Calculated properties

Crystal, Space group, Case, Theory, Volume [Å³ per atom]
Co2PtNi, Pmma, at 8 GPa, MACE-MPA-0 (machine-learned potential), 11.9
K2BaPtO4, I-4m2, -, AM05, 17.5